Computed values

Calculations on mobile electrons in Rb₂ScSi₄O₁₀F (I4/m, tetragonal) with HSE06 + SOC yield a 300 K Seebeck coefficient when doped to 1e+18 carriers per cubic centimeter of -405 uV/K, a 300 K Seebeck coefficient when doped to 1e+19 carriers per cubic centimeter of -218 uV/K and a 300 K Seebeck coefficient when doped to 1e+20 carriers per cubic centimeter of -68 uV/K.

With HSE06 + SOC, we obtain for electrons in KYS2 (R-3m) a 300 K Seebeck coefficient when doped to 1e+18 carriers per cubic centimeter of -536 uV/K, a 300 K Seebeck coefficient when doped to 1e+19 carriers per cubic centimeter of -339 uV/K, a 300 K Seebeck coefficient when doped to 1e+20 carriers per cubic centimeter of -156 uV/K and a 300 K Seebeck coefficient when doped to 1e+21 carriers per cubic centimeter of -43 uV/K.